Calculated properties

compound	space group	case	expt.	theory	result
monoclinic Sn3AsTeS	#11	-	-	r²SCAN+rVV10	elastic stiffness C11 52.0 GPa; elastic stiffness C12 38.1 GPa; elastic stiffness C13 9.7 GPa; elastic stiffness C22 68.8 GPa; elastic stiffness C23 14.7 GPa; elastic stiffness C33 48.4 GPa
MnF3	Pm-3m	spins ferromagnetic	MnF3 (triclinic, distorted rhombohedral, P-1): density 3.66 g/cm³ (powder, X-ray diffraction)	DFT (PBEsol)	a-axis length 3.842 Å; ρ_calc 3.277 g/cm3; nearest-neighbor distance averaged over all atoms 1.921 Å